First-principles data

* polar orthorhombic hafnium dioxide (space group Pca21, #29), nearest-neighbor Ta_Hf–Sc_Hf pair: HSE06 (remark: some electrons of Sc_Hf–Ta_Hf(-8) may be the host's own; Sc_Hf–Ta_Hf(-8) may not be converged) total magnetic moment in charge state -8 0 Bohr magnetons